Calculated properties

Q: What does r²SCAN+rVV10 give for monoclinic As₂MnS₂Se₂ in C2/c, monoclinic?
A: The unit cell volume is 635.0 Å³ and the number of atoms in the cell is 28.

Task: estimate the DFT-r2SCAN result for hexagonal C₁₈CsGa₉O₆Ta₆Ti₂₄ in P6̄2m, hexagonal.
Answer: unit cell volume (64 atoms) 852.5 Å³ and volume per atom 13.32 Å³

Q: What does DFT-r2SCAN give for V2IrN in P63/mmc?
A: The unit cell volume (Z = 2) is 89.68 Å³.

Task: estimate the DFT-r2SCAN result for orthorhombic AgLiS in Cmme, orthorhombic.
Answer: cell volume (Z = 4) 228.4 Å³

Task: estimate the DFT-r2SCAN result for orthorhombic BrH₄K₅ in Immm, orthorhombic.
Answer: volume of the conventional unit cell 525.9 Å³, number of atoms in the cell 20 and volume per atom 26.30 Å³

Q: What does SevenNet-0 (machine-learned potential) give for trigonal AgAlCo in P3m1, trigonal?
A: The volume of the conventional unit cell is 42.38 Å³ and the number of atoms in the cell is 3.

Task: estimate the DFT-r2SCAN result for tetragonal Si₂TaV₅ in P4̄m2, tetragonal.
Answer: conventional cell volume (Z = 1) 107.8 Å³

Task: estimate the r²SCAN+rVV10 result for orthorhombic Ba₃CeTe₇ in Imm2, orthorhombic.
Answer: unit cell volume (Z = 2) 832.3 Å³

Q: What does DFT-r2SCAN give for monoclinic HfO₄Si in C2/m, monoclinic?
A: The cell volume V is 287.9 Å³ and the number of formula units Z is 4.

Q: What does DFT-r2SCAN give for orthorhombic Ca₄Ga₃Sn in Pmm2, orthorhombic?
A: The unit-cell volume is 219.3 Å³ and the number of formula units Z is 1.

Q: What does DFT-r2SCAN give for orthorhombic AlCu₂Ni in Pmm2, orthorhombic?
A: The volume of the conventional unit cell is 46.77 Å³, the number of atoms in the cell is 4 and the volume per atom is 11.69 Å³.

Q: What does DFT-r2SCAN give for tetragonal InMn₃ in I4/mmm, tetragonal?
A: The unit-cell volume is 133.3 Å³ and the number of formula units Z is 2.

Task: estimate the PET-OMat-S (machine-learned potential) result for tetragonal CN₂Zn in I4̄2d, tetragonal.
Answer: cell volume 435.8 Å³, number of formula units Z 8 and volume per atom 13.62 Å³

Task: estimate the AM05 result for trigonal EuP₂Zn₂ in P3̄m1, trigonal.
Answer: unit cell volume (5 atoms) 94.05 Å³ and volume per atom 18.81 Å³

Task: estimate the MACE-MPA-0 (machine-learned potential) result for tetragonal BrIK₄O in I4mm, tetragonal.
Answer: volume of the unit cell 477.6 Å³ and number of atoms in the cell 14

Q: What does r²SCAN+rVV10 give for tetragonal Hg₂S₄Si in I4̄2m, tetragonal?
A: The cell volume V is 338.4 Å³ and the number of formula units Z is 2.

Q: What does DFT-PBEsol give for orthorhombic In₃PSb₂ in Imm2, orthorhombic?
A: The conventional cell volume (Z = 2) is 375.3 Å³.

Task: estimate the DFT-PBE result for rocksalt LaTe.
Answer: unit-cell volume 272.7 Å³, number of formula units Z 4 and volume per atom 34.09 Å³

Task: estimate the DFT-r2SCAN result for monoclinic Ba₇O₆₄Se₈TlV₁₆ in Pm, monoclinic.
Answer: cell volume V (192 atoms) 2719 Å³ and volume per atom 14.16 Å³

Task: estimate the DFT-PBEsol result for tetragonal Al₂CoCu in P4/mmm, tetragonal.
Answer: unit cell volume 48.08 Å³ and number of atoms in the cell 4

Task: estimate the DFT-r2SCAN result for cubic MgNi₄Th in F4̄3m, cubic.
Answer: unit cell volume (24 atoms) 349.7 Å³

Q: What does DFT-PBEsol give for monoclinic C₃SiTaTi₇ in Cm, monoclinic?
A: The conventional cell volume (Z = 2) is 345.9 Å³.

Task: estimate the DFT-PBE result for cubic In₃Na in Fm3̄m, cubic.
Answer: unit-cell volume (Z = 4) 430.4 Å³

Task: estimate the PBE+D4 result for trigonal AlIn₂NSb₂ in P3m1, trigonal.
Answer: unit cell volume 155.9 Å³ and number of formula units Z 1

Task: estimate the DFT-r2SCAN result for tetragonal MgPt₂Sc₂ in P4/mbm, tetragonal.
Answer: unit cell volume 191.0 Å³ and number of atoms in the cell 10

Task: estimate the DFT-r2SCAN result for hexagonal As₂KPd₂Y in P6₃/mmc, hexagonal.
Answer: volume of the unit cell (12 atoms) 278.0 Å³ and volume per atom 23.17 Å³

Q: What does DFT (LDA) give for tetragonal ordered Cd₀.₆Hg₀.₄S in I4̄m2, tetragonal?
A: The cell volume (20 atoms) is 487.7 Å³.

Task: estimate the DFT-PBEsol result for monoclinic Li₂MnO₃ (remark: not the ground state).
Answer: volume of the conventional unit cell (Z = 4) 194.6 Å³

Task: estimate the PET-OMAD-S (machine-learned potential) result for orthorhombic tridymite (O₂Si) in C222₁, orthorhombic.
Answer: cell volume 368.1 Å³ and number of formula units Z 8

Task: estimate the DFT-r2SCAN result for CaSn2Se3 in P-3m1.
Answer: cell volume (Z = 1) 163.9 Å³ and volume per atom 27.31 Å³

Q: What does DFT-r2SCAN give for monoclinic Ca₃N₆Pa₂Pu in C2/m, monoclinic?
A: The volume of the unit cell is 371.5 Å³ and the number of atoms in the cell is 24.

Q: What does DFT-HSE06 give for tetragonal AgGa₂Y₃ in P4/mmm, tetragonal?
A: The conventional cell volume (6 atoms) is 139.8 Å³.